Computed values

[r2SCAN with HSE06 band edges] LiPrO2 (space group P21/c, no. 14), carbon-on-oxygen substitution (C_{O}), site 4e, (x, y, z) = (0.41, 0.24, 0.98), μ limit with the lowest defect E_form (remark: further charges may be stable): charge-state +4 formation energy (EF at the VB maximum) = -6.45 eV, charge-state +3 formation energy (EF at the VB maximum) = -4.26 eV, charge-state +2 formation energy (EF at the VB maximum) = -1.84 eV, charge-state +1 formation energy (EF at the VB maximum) = 0.90 eV, charge-state 0 formation energy (EF at the VB maximum) = 3.38 eV, charge-state -1 formation energy (EF at the VB maximum) = 6.17 eV
[r2SCAN with HSE06 band edges] Dy2ZnS4 (space group Pnma, no. 62), nickel-on-zinc substitution (Ni_{Zn}), under the most favorable growth conditions for the defect: charge-state -2 formation energy (EF at the VB maximum) = 5.25 eV